Compound & Space group & Functional & Remark & Result \\
\hline
MgCa3O4 & P-43m & MACE-MPA-0 (machine-learned potential) & - & volume of the conventional unit cell 133.1 Å³; number of atoms in the cell 8 \\
Pt2ThSe4 & Cmmm & r2SCAN+rVV10 & - & unit cell volume (14 atoms) 342.9 Å³ \\
HfSiCSn & No. 25 & DFT (PBE) & - & cell volume (Z = 1) 74.20 Å³ \\
cesium auride & No. 221 & DFT-LDA & - & conventional cell volume 66.67 Å³; number of formula units Z 1 \\
zirconium titanium niobium nitride Zr$_2$TiNbN$_4$ & No. 47 & DFT (PBEsol) & - & conventional cell volume (Z = 1) 87.27 Å³; volume per atom 10.91 Å³ \\
Ba2SbNbO6 & P4/mmm & SCAN & - & volume of the conventional unit cell 150.5 Å³; number of atoms in the cell 10 \\
In$_7$AlN$_4$P$_4$ & No. 156 & r2SCAN meta-GGA & - & unit cell volume 314.0 Å³; number of formula units Z 1 \\
Cu2V3TaO8 & R-3m & PBE+U & - & unit cell volume (hexagonal axes) 487.2 Å³; number of atoms in the cell 42; volume per atom 11.60 Å³ \\
ZrAgCu intermetallic & No. 107 & r2SCAN meta-GGA & - & unit-cell volume (6 atoms) 102.4 Å³ \\
AgBe16Sn15As32 & P-4 & r2SCAN meta-GGA & - & unit cell volume 1415 Å³; number of atoms in the cell 64 \\
yttrium scandium aluminum oxide YScAl$_2$O$_6$ & No. 121 & DFT (PBE) & - & unit cell volume 199.7 Å³; number of formula units Z 2 \\
rock-salt tin(II) telluride & No. 225 & AM05 & - & volume of the conventional unit cell (Z = 4) 249.9 Å³ \\
Pt$_3$Rh intermetallic & No. 221 & SCAN & - & unit-cell volume (Z = 1) 57.76 Å³; volume per atom 14.44 Å³ \\
C$_{12}$H$_{10}$CdN$_2$O$_8$ & No. 13 & r2SCAN+rVV10 & - & unit-cell volume (Z = 2) 637.6 Å³ \\
tantalum nickel silicide TaNi$_3$Si$_2$ & No. 12 & PET-OMat-S (machine-learned potential) & - & cell volume V (36 atoms) 453.5 Å³; volume per atom 12.60 Å³ \\
AgGaSeS & No. 24 & DFT (PBEsol) & - & cell volume V (Z = 4) 359.9 Å³ \\
calcium vanadium oxide CaV$_3$O$_8$ & No. 12 & r2SCAN meta-GGA & - & conventional cell volume 318.7 Å³; number of formula units Z 2 \\
PbSiAs$_2$ & No. 122 & r2SCAN meta-GGA & - & unit cell volume 403.2 Å³; number of formula units Z 4 \\
cadmium scandium oxide CdSc$_2$O$_4$ & No. 62 & r2SCAN meta-GGA & - & unit-cell volume (28 atoms) 354.2 Å³; volume per atom 12.65 Å³ \\
Cr$_3$NAs & No. 140 & DFT (PBEsol) & doubtful & cell volume V (20 atoms) 218.1 Å³ \\
Sc2Re & Pm & r2SCAN meta-GGA & - & volume of the unit cell 1439 Å³; number of formula units Z 23 \\
HfSi$_5$N$_8$ & No. 6 & DFT (PBE) & - & cell volume V (14 atoms) 162.8 Å³ \\
lanthanum copper hafnium sulfide La$_2$CuHfS$_6$ & No. 225 & SevenNet-0 (machine-learned potential) & - & cell volume (40 atoms) 875.5 Å³ \\
Cu$_3$Sb$_2$P$_4$ & No. 215 & MACE-MPA-0 (machine-learned potential) & - & cell volume 194.0 Å³; number of formula units Z 1; volume per atom 21.55 Å³ \\